Calculated properties

DFT-r2SCAN gives Al4NdNi [Cmcm] an elastic constant (C44) of 55.8 GPa, an elastic constant (C55) of 85.2 GPa and an elastic constant (C66) of 71.5 GPa.
DFT-r2SCAN gives Co2Si2Sr [Fddd] an elastic constant (C44) of 62.7 GPa, an elastic constant (C55) of 66.9 GPa and an elastic constant (C66) of 17.7 GPa.
r2SCAN+rVV10 predicts that C28H22Cl4N2Pt [P-1] has an elastic constant (C44) of 3.9 GPa, an elastic constant (C55) of 6.0 GPa, an elastic constant (C66) of 5.2 GPa, an elastic constant (C14) of -0.7 GPa, an elastic constant (C15) of -1.1 GPa and an elastic constant (C16) of -1.5 GPa.
DFT-r2SCAN gives Ag3F6Ir [P21/c] an elastic constant (C44) of 5.3 GPa, an elastic constant (C55) of 8.4 GPa, an elastic constant (C66) of 8.1 GPa, an elastic constant (C15) of 3.9 GPa, an elastic constant (C25) of -0.1 GPa and an elastic constant (C35) of 6.8 GPa.